1. Mg₄Mo₃O₁₂ (Pnma, #62), (0 0 1) surface: r2SCAN+U Ead of H₂O on a metal(loid) cation -1.35 eV, Ead of CO on a metal(loid) cation -0.51 eV, adsorption energy difference (CO minus H₂O) at a metal or metalloid cation site 0.84 eV